Calculated properties

[HSE] Ca3Zn3Te2O12 (Ia-3d), Li on Ca's site (remark: further charges may be stable): transition level above valence band (0/-1) = 0.81 eV, transition level below conduction band (0/-1) = 3.42 eV
[HSE] Pb₅Zr₄TiO₁₅ (No. 8), antisite Pb on the Zr sublattice (Pb_Zr), position 2a, x/a = 0.45, y/b = 0, z/c = 0.11: transition level above valence band (0/-2) = 2.34 eV, transition level below conduction band (0/-2) = 1.65 eV